| Crystal | Symmetry | Functional | Bulk modulus [GPa] |
|---|---|---|---|
| CoSi4 | P3121 | r²SCAN | 133 |
| natisite-type Li₂TiGeO₅ | - | r²SCAN | 103 |